Simulation summary

1. RuPtNi2 [I-4m2]: MACE-MPA-0 (machine-learned potential) (remark: without LO-TO splitting) highest zone-center phonon frequency 215 cm-1
2. SrRhGa [P4/nmm], -1.5% biaxial strain in the (001) plane: MACE-MPA-0 (machine-learned potential) (remark: without LO-TO splitting) highest zone-center phonon frequency 213 cm-1
3. Cd4Be3Si3O12Se [P-43n]: r2SCAN (remark: without LO-TO splitting) highest zone-center phonon frequency 1022 cm-1
4. Ga8P7As [R3m]: PBEsol (remark: without LO-TO splitting) highest zone-center phonon frequency 384 cm-1
5. BaSr3O4 [Pm-3m], +2% equibiaxial strain in (001): optB88-vdW (remark: without LO-TO splitting) highest zone-center phonon frequency 323 cm-1
6. In3Al2P3As2 [Imm2], +1% equibiaxial strain in (001): r2SCAN (remark: without LO-TO splitting) highest zone-center phonon frequency 408 cm-1
7. bismite (bismuth trioxide), +0.8% equibiaxial strain in (001): PBEsol (remark: without LO-TO splitting) highest zone-center phonon frequency 519 cm-1
8. Mg5TeSe4 [I-4m2]: r2SCAN+rVV10 (remark: without LO-TO splitting) highest zone-center phonon frequency 327 cm-1
9. ZrTaMoSi6 [P2]: PET-OMAD-S (machine-learned potential) (remark: without LO-TO splitting) highest zone-center phonon frequency 396 cm-1
10. Ba2MnTeSe2 [Pnma]: r2SCAN+rVV10 (remark: without LO-TO splitting) highest zone-center phonon frequency 239 cm-1
11. Zr3NbC4 [R-3m]: r2SCAN (remark: without LO-TO splitting) highest zone-center phonon frequency 685 cm-1
12. Sn3S5Se [P31m], +0.75% equibiaxial strain in (0001): rVV10 (remark: without LO-TO splitting) highest zone-center phonon frequency 298 cm-1